Computed values

r2SCAN predicts that CaAuAl4Ge2 (R-3m) has a C11 of 155 GPa, a C12 of 50.1 GPa, a C13 of 39.0 GPa, a C33 of 125 GPa, a C44 of 44.1 GPa and a C14 of 12.3 GPa.
r2SCAN predicts that Ca3Pt3Zn (Cmcm) has a C11 of 123 GPa, a C12 of 56.6 GPa, a C13 of 58.7 GPa, a C22 of 108 GPa, a C23 of 63.2 GPa and a C33 of 118 GPa.
r2SCAN predicts that Ga3Al7 (C2/m) has a C44 of 28.1 GPa, a C55 of 19.9 GPa, a C66 of 26.1 GPa, a C15 of 6.2 GPa, a C25 of -0.1 GPa and a C35 of 2.8 GPa.
r2SCAN predicts that TiVGeC (P63mc) has a C11 of 293 GPa, a C12 of 99.8 GPa, a C13 of 126 GPa, a C33 of 315 GPa and a C44 of 147 GPa.
r2SCAN gives Y2IrPt3Si4 (P-4m2) a C11 of 262 GPa, a C12 of 116 GPa, a C13 of 149 GPa, a C33 of 256 GPa, a C44 of 80.7 GPa and a C66 of 83.1 GPa.
r2SCAN predicts that V6Mo5Sb (Immm) has a C11 of 321 GPa, a C12 of 153 GPa, a C13 of 185 GPa, a C22 of 361 GPa, a C23 of 152 GPa and a C33 of 332 GPa.
r2SCAN gives La2AgSi2 (C2/m) a C11 of 105 GPa, a C12 of 54.3 GPa, a C13 of 41.0 GPa, a C22 of 128 GPa, a C23 of 47.7 GPa and a C33 of 130 GPa.
r2SCAN+rVV10 gives C6H11N3O3 (P21) a C11 of 32.5 GPa, a C12 of 10.8 GPa, a C13 of 12.6 GPa, a C22 of 27.4 GPa, a C23 of 9.6 GPa and a C33 of 30.6 GPa.